compound; symmetry; functional; result
Au6 Si1 Sn1 Sr2; #59; r²SCAN; "cell volume V 473.2 Å³; number of formula units Z 2; volume per atom 23.66 Å³"
olivine-type LiCdPO4; -; PBEsol; "cell volume V (Z = 4) 324.3 Å³; volume per atom 11.58 Å³"